| Compound | Space group | Theory | Remark | Result |
|---|---|---|---|---|
| Cu6 Si1 | R-3m | DFT-PBEsol | - | volume of the unit cell (hexagonal axes) 241.0 Å³; number of atoms in the cell 21; volume per atom 11.48 Å³ |
| K2NiF6 (dipotassium hexafluoronickelate) | P-3m1 | DFT-r2SCAN | - | volume of the unit cell 381.5 Å³; number of atoms in the cell 27 |
| Al2 Nb1 W5 | P-4m2 | DFT-HSE06 | - | volume of the unit cell (8 atoms) 124.1 Å³ |
| ZrGeO4 (zirconium orthogermanate) | P2_1/m | DFT-PBE | - | volume of the unit cell 144.9 Å³; number of atoms in the cell 12 |
| wurtzite aluminium arsenide | - | LAK | - | volume of the unit cell 94.23 Å³; number of formula units Z 2 |
| Cd1 Hf2 Mg2 Zn3 | Fmmm | DFT-PBEsol | - | volume of the unit cell 572.8 Å³; number of formula units Z 4 |
| In2SiS5 | P1 | DFT-HSE06 | - | volume of the unit cell (Z = 1) 225.3 Å³ |
| Hf2ZrS4Te2 | P3m1 | r2SCAN+rVV10 | - | volume of the unit cell 226.3 Å³; number of atoms in the cell 9 |
| Heusler Co2FeGe | Fm-3m | DFT-r2SCAN | - | volume of the unit cell 185.3 Å³; number of atoms in the cell 16 |
| Br2 Hf1 I4 Tl2 | C2/m | DFT-HSE06 | - | volume of the unit cell (18 atoms) 732.1 Å³; volume per atom 40.67 Å³ |
| O3 Y4 | Fmmm | DFT-PBEsol | doubtful: it relaxed to a cell whose proportions differ from the given one's by over 8% | volume of the unit cell (Z = 4) 443.9 Å³ |
| Nb3 Te2 | I4/mmm | r2SCAN+D3 | - | volume of the unit cell (Z = 2) 222.7 Å³ |
| BaSrPb2Br8 | P-1 | DFT (LDA) | - | volume of the unit cell 413.3 Å³; number of formula units Z 1 |
| NiCoCl4 | P2/m | r2SCAN+U+rVV10 | - | volume of the unit cell (6 atoms) 122.6 Å³ |
| CsK(ClO4)2 | P21/m | r2SCANh | - | volume of the unit cell 414.2 Å³; number of formula units Z 2; volume per atom 17.26 Å³ |
| CrBrCl | Cm | r2SCAN+rVV10 | - | volume of the unit cell 146.7 Å³; number of atoms in the cell 6 |